DFT results

HfGeO4 (#115) | DFT-PBEsol | volume of the unit cell (Z = 1): 62.29 Å³ | volume per atom: 10.38 Å³
Ag5Al (P2/m) | PET-MAD-S 1.6 (machine-learned potential) | volume of the unit cell: 101.9 Å³ | number of atoms in the cell: 6
In2GaAl3N6 (Cm) | DFT (LDA) | volume of the unit cell: 286.2 Å³ | number of atoms in the cell: 24
zincblende Si0.5Ge0.5 | GFN1-xTB (tight binding) | volume of the unit cell: 185.1 Å³ | number of atoms in the cell: 8
WTiGe2Si2 (#22) | DFT-PBEsol | volume of the unit cell (Z = 4): 343.9 Å³
TaSi2 (#12) | PET-OMAD-S (machine-learned potential) | volume of the unit cell: 190.5 Å³ | number of atoms in the cell: 12 | volume per atom: 15.87 Å³
MnTi4Zr (#2) | r²SCAN+rVV10 | volume of the unit cell: 100.0 Å³ | number of formula units Z: 1
LaPt3B (P4mm) | PET-OMat-S (machine-learned potential) | volume of the unit cell (5 atoms): 85.06 Å³
AlGaBaTe4 (#125) | PET-OMat-S (machine-learned potential) | volume of the unit cell: 509.4 Å³ | number of atoms in the cell: 14
AsAlNP (#25) | DFT-PBEsol | volume of the unit cell: 61.38 Å³ | number of formula units Z: 1 | volume per atom: 15.35 Å³
Al15Ir7Ti8 (#44) | DFT-r2SCAN | volume of the unit cell (Z = 2): 901.8 Å³
body-centered cubic Ru | SevenNet-0 (machine-learned potential) | volume of the unit cell (2 atoms): 27.53 Å³